Within r²SCAN, AgMnSnS4 (Imma) is found to have an average net Bader charge per Ag atom of 0.47 e, an average net Bader charge per Mn atom of 1.35 e, an average net Bader charge per Sn atom of 1.70 e and an average net Bader charge per S atom of -0.88 e.
K3FeTe2O9 (P-3m1) was studied in r2SCAN+U, where its average net Bader charge per K atom equals 0.84 e, its average net Bader charge per Fe atom equals 2.03 e, its average net Bader charge per Te atom equals 3.43 e and its average net Bader charge per O atom equals -1.27 e.
Within r²SCAN, Ac2BrF5 (Immm, No. 71) is found to have an average net Bader charge per Ac atom of 2.47 e, an average net Bader charge per Br atom of -0.77 e and an average net Bader charge per F atom of -0.83 e.
FeCr(PO4)2 (R3, No. 146) was studied in r2SCAN+U, where its average net Bader charge per Fe atom equals 2.04 e, its average net Bader charge per Cr atom equals 2.00 e, its average net Bader charge per P atom equals 3.90 e and its average net Bader charge per O atom equals -1.48 e.
Sr6Pd3Ga (P21/m) was studied in r²SCAN, where its average net Bader charge per Sr atom equals 1.17 e, its average net Bader charge per Pd atom equals -1.84 e and its average net Bader charge per Ga atom equals -1.49 e.
Within r²SCAN, CaMgPdGa2 (Imm2, No. 44) is found to have an average net Bader charge per Ca atom of 1.41 e, an average net Bader charge per Mg atom of 1.50 e, an average net Bader charge per Pd atom of -1.52 e and an average net Bader charge per Ga atom of -0.70 e.
Li2Pb3PuS6 (C2/m, No. 12) was studied in r²SCAN, where its average net Bader charge per Li atom equals 0.91 e, its average net Bader charge per Pb atom equals 1.06 e, its average net Bader charge per Pu atom equals 1.94 e and its average net Bader charge per S atom equals -1.16 e.
Within r²SCAN, V6CrCo (Pm-3) is found to have an average net Bader charge per V atom of 0.42 e, an average net Bader charge per Cr atom of -0.91 e and an average net Bader charge per Co atom of -1.59 e.
Within r2SCAN+rVV10, Ag4SnTe5 (I4/m, No. 87) is found to have an average net Bader charge per Ag atom of 0.19 e, an average net Bader charge per Sn atom of 0.78 e and an average net Bader charge per Te atom of -0.31 e.
Ca2Ga5Ge (Cmcm) was studied in r²SCAN, where its average net Bader charge per Ca atom equals 1.38 e, its average net Bader charge per Ga atom equals -0.33 e and its average net Bader charge per Ge atom equals -1.12 e.
Tl2LaAcS4 (P2/m, No. 10) was studied in r2SCAN+rVV10, where its average net Bader charge per Tl atom equals 0.59 e, its average net Bader charge per La atom equals 1.92 e, its average net Bader charge per Ac atom equals 2.05 e and its average net Bader charge per S atom equals -1.29 e.
Fr3RhF6 (Fm-3m, No. 225) was studied in r²SCAN, where its average net Bader charge per Fr atom equals 0.94 e, its average net Bader charge per Rh atom equals 1.65 e and its average net Bader charge per F atom equals -0.74 e.
Y3Fe4B4C3 (I4/mmm, No. 139) was studied in r²SCAN, where its average net Bader charge per Y atom equals 1.87 e, its average net Bader charge per Fe atom equals 0.19 e, its average net Bader charge per B atom equals 0.21 e and its average net Bader charge per C atom equals -2.39 e.
Within r²SCAN, Ba2ZnIn7 (P-4m2) is found to have an average net Bader charge per Ba atom of 1.26 e, an average net Bader charge per Zn atom of -0.23 e and an average net Bader charge per In atom of -0.33 e.
Within r2SCAN+U, lanthanum chromate(V) (P2_1/c, No. 14) is found to have an average net Bader charge per La atom of 2.27 e, an average net Bader charge per Cr atom of 2.09 e and an average net Bader charge per O atom of -1.09 e.
Sr2H3B5O11 (C2, No. 5) was studied in r²SCAN, where its average net Bader charge per Sr atom equals 1.69 e, its average net Bader charge per H atom equals 0.60 e, its average net Bader charge per B atom equals 2.43 e and its average net Bader charge per O atom equals -1.57 e.